Computed values

With SevenNet-0 (machine-learned potential), we obtain for IrBaH6 (space group R-3m) (remark: without LO-TO splitting) an ω_max(Γ) of 2156 cm⁻¹.
Calculations on AlGaSrTe4 (space group P4/nbm) with r2SCAN+rVV10 yield an E_form of -0.94 eV atom⁻¹.
Calculations on RhGaSe3 (space group P21/m) with r2SCAN+rVV10 yield an E above hull of 68 meV per atom, a crystal binding energy relative to isolated atoms of 3.93 eV atom⁻¹ and a crystallographic density Dx of 5.99 g/cc.
Calculations on ThCs2Br4Cl2 (space group C2/m) with r2SCAN+rVV10 yield an avg. Bader vol. (Cs) of 38.7 Å^3, an avg. Bader vol. (Th) of 20.6 Å^3, an avg. Bader vol. (Br) of 39.6 Å^3 and an avg. Bader vol. (Cl) of 34.2 Å^3.
Calculations on CdHgSBr (space group Cmmm) with optB86b-vdW yield a mean atomic volume of 27.1 Å³ per atom.
With r2SCAN+rVV10 with HSE06 band edges, we obtain for Nb3Te4(10-10) (P63/m)/TiO2(101) (I41/amd) (remark: this method failed a lab check: a barrier's change between two metals on one substrate) an electron Schottky barrier of 0.178 eV and a hole Schottky barrier of 3.41 eV.
Calculations on Pt2Si(112) (I4/mmm)/ZnSe(110) (F-43m) with r2SCAN+rVV10 yield a shortest nearest-neighbour distance across the interface of 2.52 Å and an interfacial dipole energy of 0.52 eV.
Calculations on SnC6P2H18Cl4 (space group P21/c) with DD-r2SCANH with spin-orbit coupling yield a DD-r2SCANH minimum direct gap minus fundamental gap of 0.00 eV.
Calculations on HfY4As5 (space group I4/m) with DFT-r2SCAN yield a Vzz at the Y nucleus of 1.81 ×10²¹ V/m², an electric field gradient asymmetry η at the yttrium nucleus of 0.13, a Vzz at the Hf nucleus of 12.9 ×10²¹ V/m², an electric field gradient asymmetry η at the hafnium nucleus of 0.00, a magnitude of the Hf quadrupole coupling constant of 1049 MHz and a max. NQR freq. (Hf) of 225 MHz.
Calculations on ZrRu4Sn3 (space group I4/mmm) with DFT-r2SCAN yield a plasma frequency ωp of 2.40 eV, a root-mean-square Fermi velocity of 3.81 ×10⁵ m/s, an electrical resistivity times electron MFP of 42.8 ×10⁻¹⁶ Ω m², a minimum plasma frequency of 1.87 eV, an ωp,max of 2.62 eV and a product of bulk resistivity and mean free path (ρ0λ) along the optimal axis of 38.8 ×10⁻¹⁶ Ω m².
Calculations on ZnCaSr (space group P4/mmm) with DFT-r2SCAN yield a density of electronic states at εF of 0.76 per eV per atom.
With DFT-HSE06, we obtain for RhAl31Sb8As24 (space group R3m) a calculated electronic band gap of 0.80 eV.
With DFT-r2SCAN, we obtain for the (101) surface of CsCu4S3 (space group P4/mmm) a vacuum work function of 3.66 eV.
With r2SCAN with HSE06 band edges, we obtain for Ag-site Ca (Ca(Ag)) in AgNO3 (silver nitrate) (space group R3c) (remark: further charges may be stable) a number of singly occupied orbitals in the +1 charge state of 0.00 and a number of singly occupied orbitals in the 0 charge state of 1.
With r2SCAN+rVV10, we obtain for PuCsCl6 (space group P-31c) a magnetic moment of 0.00 μ_B/atom.
With r2SCAN+SOC, we obtain for free holes in antiperovskite Sr3PN (space group Pm-3m) (remark: The undoped crystal's own electrons and holes change the coefficient by 10 μV/K or more up to 10¹⁸ per cm³ at 900 K, and the second set's often at heavier doping and lower temperature too. Those values hang on the gap, and on giving electrons and holes the same relaxation time. r2SCAN usually makes a gap too narrow. HSE06 gives these bands a gap of 1.29 eV) a Seebeck coefficient (1e+18 cm⁻³ doping, 900 K) of 272 μV/K, a Seebeck coefficient (1e+19 cm⁻³ doping, 900 K) of 461 μV/K, a Seebeck coefficient (1e+20 cm⁻³ doping, 900 K) of 279 μV/K and a Seebeck coefficient (1e+21 cm⁻³ doping, 900 K) of 131 μV/K.